At the LDA level, monoclinic MgAgF₄ (P2₁/c, no. 14) shows a computed bandgap of 0.00 eV.
According to r2SCAN+rVV10, hexagonal ordered MoSe₀.₅S₁.₅ (P6̄m2, no. 187) (at 600 K) has a κ_L along a in a single 100 nm grain of 24 W/mK, a phonon thermal conductivity in the b direction inside one 100 nm grain of 24 W/mK and a lattice thermal conductivity along the c axis within a single 100 nm grain of 0.32 W/mK.
At the r2SCAN+rVV10 level, amorphous AgTe (atomic ratio Ag:Te = 11:89) (remark: a learned potential made the glass) shows a harmonic heat capacity at 100 K of 0.173 J g⁻¹ K⁻¹, a harmonic heat capacity at 150 K of 0.186 J g⁻¹ K⁻¹, a harmonic heat capacity at 200 K of 0.192 J g⁻¹ K⁻¹, a harmonic heat capacity at 250 K of 0.194 J g⁻¹ K⁻¹, a harmonic heat capacity at 300 K of 0.196 J g⁻¹ K⁻¹ and a harmonic heat capacity at 400 K of 0.197 J g⁻¹ K⁻¹.
According to r2SCAN+U, monoclinic NiGa₂VO₆ (C2/c, no. 15) has a net spin moment of 0.00 Bohr magnetons per atom.